Computed values

r2SCAN+rVV10 predicts that the (110) surface plane of C₁₂H₈N₄S₄Zn (C2/c) (top layer H, then S (out of CS), S, C (out of CS), S and C, from the bulk band edges) has an E_vac − E_CBM of 2.81 eV.